Computed values

We ran r²SCAN on monoclinic In₂Mg₃Sr₂ (C2/m) and found that its energy above hull is 49 meV/atom, its cohesive energy is 2.25 eV/atom, its states at Fermi level is 0.50 per eV per atom, its unenhanced Sommerfeld coefficient is 8.19 mJ/(mol K²) and its density is 3.81 g/cm³.

When LuB2 (P6/mmm) is measured, the density is 9.76 g/cm³ (AlB2 type, calculated from lattice constants). When AlB2-type lutetium diboride (LuB2) is calculated with r²SCAN, the energy above hull is 0.0 meV/atom, the cohesive energy is 6.34 eV/atom, the states at Fermi level is 0.26 per eV per atom, the unenhanced Sommerfeld coefficient is 1.86 mJ/(mol K²) and the density is 9.79 g/cm³.

We ran r²SCAN on rhombohedral CaCu₂Ge₂Mg₂ (R3̄m) and found that its energy above hull is 28 meV/atom, its cohesive energy is 3.38 eV/atom, its states at Fermi level is 0.21 per eV per atom, its unenhanced Sommerfeld coefficient is 3.36 mJ/(mol K²) and its density is 4.62 g/cm³.

We ran PET-MAD, harmonic, on a structure that the potential relaxed and DFT didn't on tetragonal Ba₄CaGe (P4/nmm) and found that its ratio of the lowest phonon gap's upper edge to its lower (1 if there is no gap) by a learned potential is 1, its zero-point energy by a learned potential is 15.4 meV per atom and its vibrational entropy at 298 K by a learned potential is 313.2 J/(mol K).

We ran r²SCAN on Y2Ni2In3 (C2/m) and found that its energy above hull is 64 meV/atom, its cohesive energy is 4.02 eV/atom, its states at Fermi level is 0.80 per eV per atom, its unenhanced Sommerfeld coefficient is 13.16 mJ/(mol K²) and its density is 7.38 g/cm³.

We ran r2SCAN+rVV10 on monoclinic Se₅TeY₅ (C2/m) and found that its energy above hull is 59 meV/atom, its cohesive energy is 5.45 eV/atom, its states at Fermi level is 0.34 per eV per atom, its unenhanced Sommerfeld coefficient is 8.8 mJ/(mol K²), its density is 5.49 g/cm³ and its formation energy with spin-orbit coupling is -2.018 eV/atom.

We ran r²SCAN on tetragonal Pd₁₅SbSn₄ (P4/mmm) and found that its energy above hull is 7 meV/atom, its cohesive energy is 4.33 eV/atom, its states at Fermi level is 0.17 per eV per atom, its unenhanced Sommerfeld coefficient is 8.2 mJ/(mol K²), its density is 11.34 g/cm³ and its formation energy with spin-orbit coupling is -0.472 eV/atom.

When trigonal AgCuGa₂Y₂ (P3m1) is calculated with r²SCAN, the energy above hull is 29 meV/atom, the cohesive energy is 4.00 eV/atom, the states at Fermi level is 0.38 per eV per atom, the unenhanced Sommerfeld coefficient is 5.34 mJ/(mol K²) and the density is 6.71 g/cm³.

When monoclinic CrMo₃V₆ (P2₁/m) is calculated with r²SCAN, the energy above hull is 31 meV/atom, the cohesive energy is 4.90 eV/atom, the states at Fermi level is 0.89 per eV per atom, the unenhanced Sommerfeld coefficient is 21.0 mJ/(mol K²) and the density is 7.75 g/cm³.

When rhombohedral ordered Mo₁.₅W₀.₅O₃ (R3) is calculated with PBEsol+DMFT, the electronic heat capacity coefficient γ is 0.985 mJ/(mol K²).

We ran r²SCAN on tetragonal Nb₅O₈Sr (P4/m) and found that its energy above hull is 3 meV/atom, its cohesive energy is 6.74 eV/atom, its states at Fermi level is 0.13 per eV per atom, its unenhanced Sommerfeld coefficient is 4.2 mJ/(mol K²) and its density is 6.39 g/cm³.

We ran r²SCAN on orthorhombic AsRuTi (Pnma) and found that its energy above hull is 36 meV/atom, its cohesive energy is 5.39 eV/atom, its states at Fermi level is 0.75 per eV per atom, its unenhanced Sommerfeld coefficient is 5.31 mJ/(mol K²) and its density is 8.29 g/cm³.